First-principles data

Task: estimate the r2SCAN, with HSE06's ε∞ result for Gd2W3O12 (Pbcn).
Answer: wavenumber of the highest vibrational mode at the Brillouin zone center with TO–LO splitting 1013 cm^-1 and width of the negative-permittivity region between 770 and 1250 cm⁻¹ 106.6 cm^-1